| crystal | symmetry | functional | result |
|---|---|---|---|
| Rb₃K₃PuBr₈ | R-3m | r²SCAN+rVV10 | unit cell volume (hexagonal axes) 1777 Å³; number of formula units Z 3; volume per atom 39.48 Å³ |
| ZnMnF₄ | Cmmm | r²SCAN+U | unit cell volume 148.1 Å³; number of formula units Z 2 |
| W₂Al | I4/mmm | SG4 | unit cell volume 92.49 Å³; number of atoms in the cell 6 |
| ZrRhBi | F-43m | r²SCAN+rVV10 | unit cell volume (12 atoms) 260.2 Å³ |
| SrMo2Si2C | P4/mmm | MACE-MPA-0 (machine-learned potential) | unit cell volume (Z = 1) 100.7 Å³; volume per atom 16.79 Å³ |
| HgTh₂N₂S₂ | C2/m | r²SCAN+rVV10 | unit cell volume 285.9 Å³; number of atoms in the cell 14 |
| InIr₂S₄ | Fd-3m | r²SCAN+rVV10 | unit cell volume 1108 Å³; number of formula units Z 8 |
| InGa4P2As3 | R3m | r2SCAN | unit cell volume (hexagonal axes, 30 atoms) 684.9 Å³ |
| Ta4Mo3Pt | Pmmm | SCAN+rVV10 | unit cell volume 130.1 Å³; number of formula units Z 1; volume per atom 16.27 Å³ |
| Rb₂BiO₃ | C2 | r2SCAN | unit cell volume (24 atoms) 453.8 Å³ |
| NpAlGa | P6₃/mmc | PBEsol | unit cell volume (Z = 2) 107.2 Å³ |
| defect chalcopyrite zinc thiogallate | - | LDA | unit cell volume (Z = 2) 277.5 Å³ |